First-principles data

| Crystal | Symmetry | Theory | Result |
|---|---|---|---|
| BaCa2RuO5 | Immm, #71 | r²SCAN | largest magnetic moment from the spin density integrated over an atomic sphere 1.08 μB |
| EuLu2Se4 | Pnma, #62 | r²SCAN+rVV10 | largest magnetic moment from the spin density integrated over an atomic sphere 6.87 μB; altermagnetic stabilisation energy, min E_other − min EAM -0.4 meV per magnetic atom |
| NaPaCl5 | C2/c, #15 | r²SCAN+rVV10 | largest magnetic moment from the spin density integrated over an atomic sphere 0.92 μB; mean spin-splitting energy over the uppermost 1 eV of the occupied bands 0.001 eV; mean spin-splitting energy over the first 1 eV of the unoccupied bands 0.007 eV; altermagnetic stabilisation energy, min E_other − min EAM 0.0 meV per magnetic atom |
| Ag3ZnF8 | Cm, #8 | r²SCAN | largest magnetic moment from the spin density integrated over an atomic sphere 0.43 μB |
| Ca2MnP2 | Ibam | r²SCAN | largest magnetic moment from the spin density integrated over an atomic sphere 3.70 μB |
| SrCo2In5 | Immm | r²SCAN | largest magnetic moment from the spin density integrated over an atomic sphere 1.54 μB |
| K3NaPa2Se6 | C2/m, #12 | r²SCAN+rVV10 | largest magnetic moment from the spin density integrated over an atomic sphere 0.94 μB |
| Zr3Ga2 | P4/mbm, #127 | r²SCAN | largest magnetic moment from the spin density integrated over an atomic sphere 0.57 μB |
| RbCaRuCl6 | P312, #149 | r²SCAN+rVV10 | largest magnetic moment from the spin density integrated over an atomic sphere 0.75 μB |
| RbIrCl6 | R-3m, #166 | r²SCAN+rVV10 | largest magnetic moment from the spin density integrated over an atomic sphere 0.83 μB |
| RbBa2USe5 | Immm | r²SCAN+rVV10 | largest magnetic moment from the spin density integrated over an atomic sphere 1.28 μB |
| NaAgPuI6 | P312, #149 | r²SCAN+U | largest magnetic moment from the spin density integrated over an atomic sphere 4.41 μB |
| Rb2Cu2PaSe4 | C2/m, #12 | r²SCAN+rVV10 | largest magnetic moment from the spin density integrated over an atomic sphere 0.98 μB |
| TlGdMnSe3 | Cmcm, #63 | r²SCAN+rVV10 | largest magnetic moment from the spin density integrated over an atomic sphere 6.99 μB; altermagnetic stabilisation energy, min E_other − min EAM -16 meV per magnetic atom |
| Nb2Cr2C3 | C2/m | r²SCAN | largest magnetic moment from the spin density integrated over an atomic sphere 1.20 μB |
| ZrCoPdZn | F-43m | r²SCAN | largest magnetic moment from the spin density integrated over an atomic sphere 1.57 μB |